When V (110) on brookite-type TiO2 (110) is calculated with r2SCAN+rVV10 (remark: this method failed a lab check: a work of adhesion's change between two substrates), the work of interfacial separation per unit area is 2.89 J m⁻², the adhesion work (no more than twice the surface energy of the metal) is 2.89 J m⁻² and the wetting angle θ is 90.7 °.
When Fd-3m Ca2Ta2O7(110) on Pnma GeS(001) is calculated with r2SCAN+rVV10, the interface separation energy is 0.779 J m⁻², the shortest nearest-neighbour distance across the interface is 1.83 Å and the interfacial dipole is -0.819 eV.
When P63/mmc MoS2(0001) on P-4m2 AlInAs2(112) [zincblende (110)] is calculated with r2SCAN+rVV10, the interface separation energy is 0.25 J m⁻², the shortest nearest-neighbour distance across the interface is 3.18 Å and the interfacial dipole is 0.12 eV.
We ran r2SCAN+rVV10 on α-Ga (001)/cubic Ca (111) and found that its interface separation energy is 1.80 J m⁻², its shortest nearest-neighbour distance across the interface is 2.80 Å and its work function of Ga minus that of Ca is 1.16 eV.
We ran r2SCAN+rVV10 on CsCl-type VTc (100)/tetragonal CaHCl (001) (remark: this method failed a lab check: work of separation) and found that its interface separation energy is 0.70 J m⁻².
We ran r2SCAN+rVV10 on hexagonal InN (11-20)/cubic InP (110), lattice match 2 and found that its interface separation energy is 1.21 J m⁻², its shortest nearest-neighbour distance across the interface is 1.73 Å and its interfacial dipole is -0.383 eV.
We ran r2SCAN+rVV10 on tetragonal AlGaAs2 (100) [zincblende (110)]/tetragonal SnO (001) and found that its interface separation energy is 0.515 J m⁻², its shortest nearest-neighbour distance across the interface is 2.77 Å and its interfacial dipole is 0.809 eV.
We ran r2SCAN+rVV10 on tetragonal Ta5Si3 (110)/NaCl-type PaN (110) and found that its interface separation energy is 3.55 J m⁻², its shortest nearest-neighbour distance across the interface is 2.10 Å and its work function of Ta5Si3 minus that of PaN is 1.30 eV.
We ran r2SCAN+rVV10 on trigonal MgBr2 (0001)/tetragonal Cs2HgO2 (101) and found that its interface separation energy is 0.136 J m⁻², its shortest nearest-neighbour distance across the interface is 3.58 Å and its interfacial dipole is 0.102 eV.
When hexagonal Mg (0001)/hexagonal NbSe2 (0001) is calculated with r2SCAN+rVV10, the interface separation energy is 1.26 J m⁻², the shortest nearest-neighbour distance across the interface is 2.57 Å and the work function of Mg minus that of NbSe2 is -1.91 eV.
When hexagonal TaB2 (0001)/hexagonal ZrNi3 (0001) is calculated with r2SCAN+rVV10, the interface separation energy is 4.91 J m⁻², the shortest nearest-neighbour distance across the interface is 2.42 Å and the work function of TaB2 minus that of ZrNi3 is 0.220 eV.
When orthorhombic SnS (100)/trigonal MgBr2 (0001) is calculated with r2SCAN+rVV10, the interface separation energy is 0.218 J m⁻², the shortest nearest-neighbour distance across the interface is 3.61 Å and the interfacial dipole is 0.188 eV.
When hexagonal LiO (11-20)/cubic Si (110) is calculated with r2SCAN+rVV10, the interface separation energy is 5.38 J m⁻², the shortest nearest-neighbour distance across the interface is 1.64 Å and the interfacial dipole is -2.75 eV.
When rhombohedral Sb2TeSe2 (0001)/cubic HfO2 (111) is calculated with r2SCAN+rVV10, the interface separation energy is 0.31 J m⁻² and the shortest nearest-neighbour distance across the interface is 3.20 Å.
We ran r2SCAN+rVV10 on Fe (110) on CaMoO4 (001) (remark: this method failed a lab check: a work of adhesion's change between two substrates) and found that its work of interfacial separation per unit area is 1.38 J m⁻², its adhesion work (no more than twice the surface energy of the metal) is 1.38 J m⁻² and its wetting angle θ is 121 °.
When orthorhombic MgSiN2 (010)/tetragonal CuInSe2 (101) is calculated with r2SCAN+rVV10, the interface separation energy is 0.964 J m⁻², the shortest nearest-neighbour distance across the interface is 1.85 Å and the interfacial dipole is -0.620 eV.
When NiAs-type RhTe (10-11)/InSe (0001) [P-6m2] is calculated with r2SCAN+rVV10 (remark: this method failed a lab check: work of separation), the interface separation energy is 0.31 J m⁻².
We ran r2SCAN+rVV10 on rhombohedral CaCO3 (0001)/hexagonal MoSe2 (0001) and found that its interface separation energy is 0.24 J m⁻², its shortest nearest-neighbour distance across the interface is 2.97 Å and its interfacial dipole is 0.19 eV.
We ran r2SCAN+rVV10 on Mg(0001) on Al-ended Ti2AlC(0001) (211 MAX structure) and found that its work of interfacial separation per unit area is 1.59 J m⁻², its adhesion work (no more than twice the surface energy of the metal) is 1.33 J m⁻², its wetting angle θ is 0 ° and its interface distance d_int is 2.48 Å.
We ran r2SCAN+rVV10 on rhombohedral CrGeTe3 (0001)/rhombohedral RbHoS2 (0001) and found that its interface separation energy is 0.306 J m⁻², its shortest nearest-neighbour distance across the interface is 3.75 Å and its interfacial dipole is 2.90 eV.
When rhombohedral NaHF2 (01-12)/monoclinic BiVO4 (010) is calculated with r2SCAN+rVV10, the interface separation energy is 0.486 J m⁻², the shortest nearest-neighbour distance across the interface is 2.35 Å and the interfacial dipole is -1.25 eV.
When face-centered cubic Pt (100)/monoclinic Ga4GeO8 (20-1) is calculated with r2SCAN+rVV10 (remark: this method failed a lab check: work of separation), the interface separation energy is 0.64 J m⁻².
When anti-ThCr2Si2-type La2BiO2 (101)/hexagonal CdS (0001)B, lattice match 2 is calculated with r2SCAN+rVV10 (remark: this method failed a lab check: work of separation), the interface separation energy is 1.15 J m⁻².
We ran r2SCAN+rVV10 on orthorhombic HfSi2 (010)/D0a Cu3Al (001) and found that its interface separation energy is 3.12 J m⁻², its shortest nearest-neighbour distance across the interface is 2.30 Å and its work function of HfSi2 minus that of Cu3Al is -0.555 eV.
When tetragonal TiAl (001)/cubic TaC (100) is calculated with r2SCAN+rVV10, the interface separation energy is 4.12 J m⁻², the shortest nearest-neighbour distance across the interface is 2.12 Å and the work function of TiAl minus that of TaC is 1.01 eV.
We ran r2SCAN+rVV10 on body-centered cubic Li (100)/cubic TmAu (100), lattice match 4 and found that its interface separation energy is 2.28 J m⁻², its shortest nearest-neighbour distance across the interface is 2.76 Å and its work function of Li minus that of TmAu is -1.50 eV.
When cubic LuMg (100)/orthorhombic FeAl3Si2 (001) is calculated with r2SCAN+rVV10, the interface separation energy is 3.15 J m⁻², the shortest nearest-neighbour distance across the interface is 2.64 Å and the work function of LuMg minus that of FeAl3Si2 is -1.12 eV.
When hexagonal WN (0001)/rhombohedral YI3 (0001) is calculated with r2SCAN+rVV10 (remark: this method failed a lab check: work of separation), the interface separation energy is 0.34 J m⁻².
When cubic Ar (110)/monoclinic Bi2Se3O10 (100), lattice match 3 is calculated with r2SCAN+rVV10, the interface separation energy is 0.0961 J m⁻², the shortest nearest-neighbour distance across the interface is 3.20 Å and the interfacial dipole is -0.269 eV.
When rhombohedral Al2O3 (01-12)/rhombohedral MgCN2 (01-12) is calculated with r2SCAN+rVV10, the interface separation energy is 0.94 J m⁻², the shortest nearest-neighbour distance across the interface is 2.04 Å and the interfacial dipole is 1.04 eV.
When B2 TmTl (111)/orthorhombic InS (010) is calculated with r2SCAN+rVV10 (remark: this method failed a lab check: work of separation), the interface separation energy is 2.19 J m⁻².
When F-43m AlAs(110) on Fm-3m PbS(100) is calculated with r2SCAN+rVV10, the interface separation energy is 0.488 J m⁻², the shortest nearest-neighbour distance across the interface is 2.35 Å and the interfacial dipole is 1.22 eV.